DFT results

Crystal	Space group	Case	Theory	Result
CaMgYWO₆	Cm, no. 8	-	r2SCAN meta-GGA	lowest optical phonon at the zone centre (negative if imaginary) 123.8 cm⁻¹
Zr₂As	I4/mmm, no. 139	ε_[001] = +2%, uniaxial	PET-OMAD-S (machine-learned potential)	lowest optical phonon at the zone centre (negative if imaginary) 97.92 cm⁻¹
HfSeTe	P3m1, no. 156	+3% equibiaxial strain in (0001), other strain components zero	r²SCAN+D3(BJ)	lowest optical phonon at the zone centre (negative if imaginary) 89.64 cm⁻¹
CaHfCu2	P4/mmm	-	HSE06 hybrid DFT	lowest optical phonon at the zone centre (negative if imaginary) 96.57 cm⁻¹
LaScS₂	P4/mmm, no. 123	-	HSE06 hybrid DFT	lowest optical phonon at the zone centre (negative if imaginary) 100.8 cm⁻¹
Ag4CuAl5	P-6m2	-	MACE-MPA-0 (machine-learned potential)	lowest optical phonon at the zone centre (negative if imaginary) 28.87 cm⁻¹
SnZnSeTe	Pm	-	SevenNet-l3i5 (machine-learned potential)	lowest optical phonon at the zone centre (negative if imaginary) 34.95 cm⁻¹
Cu₂InGaS₄	I4̄, no. 82	ε_[110] = -1.5%, uniaxial	GGA-PBEsol	lowest optical phonon at the zone centre (negative if imaginary) 75.55 cm⁻¹
Ba4BiTe2Br	I4/mmm	-	r²SCAN+D4	lowest optical phonon at the zone centre (negative if imaginary) 40.61 cm⁻¹
PbBi2HfO6	R3	-	MACE-MPA-0+D3(BJ) (machine-learned potential)	lowest optical phonon at the zone centre (negative if imaginary) 67.54 cm⁻¹
HgMg₃SeTe₃	P3m1, no. 156	-	HSE06 hybrid DFT	lowest optical phonon at the zone centre (negative if imaginary) 24.11 cm⁻¹
NiLa3O	Pm-3m	-	GGA-PBEsol	lowest optical phonon at the zone centre (negative if imaginary) -56.11 cm⁻¹
TaNbV₂O₁₀	Amm2, no. 38	-	r2SCAN meta-GGA	lowest optical phonon at the zone centre (negative if imaginary) -81.50 cm⁻¹; mean electronic relative permittivity 4.857; long-wavelength refractive index (mean over directions) 2.204
InGaBSb₃	Cm, no. 8	-	PET-MAD-S 1.6 (machine-learned potential)	lowest optical phonon at the zone centre (negative if imaginary) 56.18 cm⁻¹
Sn₄S₂SeTe	C2/m, no. 12	-	PET-OMat-S (machine-learned potential)	lowest optical phonon at the zone centre (negative if imaginary) -48.15 cm⁻¹
SnPt₂S₄Se₂	P3m1, no. 156	ε_[11̄00] = -1.5%, uniaxial	r²SCAN+D3(BJ)	lowest optical phonon at the zone centre (negative if imaginary) 22.46 cm⁻¹